First-principles data

Crystal	Symmetry	System	Method	Wavenumber of the lowest-lying optical phonon at the Brillouin zone centre (negative if imaginary) [cm-1]
MnRu$_2$V	P4/mmm, No. 123	-	r2SCAN	129.5
Y6InBiO2	Fm-3m	+1% uniaxial strain along [110]	PET-OMAD-S (machine-learned potential)	80.29